DFT results

Nb6Mo5Co (space group Immm) / r²SCAN / log moment slope with log volume: 1.84 / hydrostatic bulk modulus: 215 GPa
monoclinic SrCoC (strontium cobalt carbide) (space group P2$_1$/c) / r²SCAN / bulk modulus: 89 GPa